Calculated properties

With r2SCAN+rVV10, we obtain for SrSiO₃ in Pbcm a total magnetic moment of 0.00 μB/formula unit.
With PBEsol, we obtain for LaRu₂FeO₆ (lanthanum ruthenium iron oxide) in R3 (remark: another spin order may be lower) a net moment per formula unit of 3.0 μB.
Calculations on Na2Ti3Br8 in R-3m with r2SCAN+rVV10 yield a total magnetic moment per formula unit of 2.00 μB.
Calculations on CaCo₄(TeO₃)₄Cl₂ in C2/c with r2SCAN+U+rVV10 yield a magnetic moment per formula unit of 0.00 μB.
With PBE+U, we obtain for the Mg-Gd-Ni compound MgGd₂Ni₂ in P4/mbm (remark: other calculations of this phase find no net moment) a total moment μ_tot of 14.68 μB per formula unit.
Calculations on LaSm₃N₄ (lanthanum samarium nitride) in Pm-3m with HSE06 (remark: another spin order may be lower) yield a total spin moment of 15.00 μB/formula unit.
Calculations on Gd3Cu4Ge4 in Immm with r²SCAN (remark: the magnetic order is undecided) yield a net moment of 0.00 μB/formula unit.
With r2SCAN+rVV10, we obtain for Cs₃CdH₅ (cesium cadmium hydride) in I4/mcm a magnetic moment of 0.00 μB per formula unit.